Task: estimate the r²SCAN+rVV10 result for Sr4RhCuZn2 (space group P-6m2).
Answer: bulk modulus B 26 GPa

Q: What does r²SCAN+rVV10 give for Sn2TeSe (space group R3m)?
A: The bulk modulus B is 25 GPa.

Task: estimate the r²SCAN+rVV10 result for In3Se4 (space group P-3m1).
Answer: bulk modulus B 32 GPa

Q: What does r2SCAN give for ZrIrPd2 (space group P4/mmm)?
A: The bulk modulus B is 216 GPa.

Task: estimate the PET-OMAD-S+D3(BJ) (machine-learned potential) result for KBiSSe (space group R3m) (R3m order with 50% unlike pairs).
Answer: bulk modulus B 42 GPa

Q: What does r2SCAN give for La14YAl (space group P4/mmm)?
A: The bulk modulus B is 26 GPa.

Task: estimate the r2SCAN result for CsCu5Se3 (space group Pmma).
Answer: bulk modulus B 34 GPa

Q: What does r²SCAN+rVV10 give for NiC8H12S4 (space group P-1)?
A: The bulk modulus B is 12 GPa.